Calculated properties

formula, space group, functional, result
Sn(100) in contact with V-terminated cubic perovskite-structured SrVO3(001), -, r²SCAN+rVV10, separation work 0.78 J/m^2; adhesion energy W_ad (capped at twice the metal's surface energy) 0.78 J/m^2; θ_c 72 degrees; vertical distance across the interface 2.62 Å
BiCl8NaPb2, P2/m, r²SCAN+rVV10, effective mass of holes at an angle of 20° to [10−1] 0.88 m_e; hole effective mass along [010] 1.1 m_e; effective mass of holes at an angle of 22° to [101] 1.8 m_e